When MoRhPd$_2$ (P4mm) is calculated with r2SCAN, the elastic modulus c$_{11}$ is 401 GPa, the elastic modulus c$_{12}$ is 112 GPa, the elastic modulus c$_{13}$ is 155 GPa, the elastic modulus c$_{33}$ is 327 GPa, the elastic modulus c$_{44}$ is 110 GPa and the elastic modulus c$_{66}$ is 52.1 GPa.

When Li$_3$GaSiO$_5$ (Pna2$_1$) is calculated with HSE06, the net spin moment is 0.00 μB/atom.

We ran HSE12s on a $\mathrm{Mn_{Co}}$ center (next to 6 Co, 2 Ir and 4 W) in WIrCo$_2$ (Ama2) (substituted fraction x = 1/16) (remark: doubtful) and found that its total magnetic moment per cell is 26.43 Bohr magnetons.

We ran v2-sregTM on the (100) surface of AuSn$_4$Sb$_2$ (C2/m) (11.9 Å thick film) and found that its E$_{vac}$ − E$_F$ is 4.09 eV.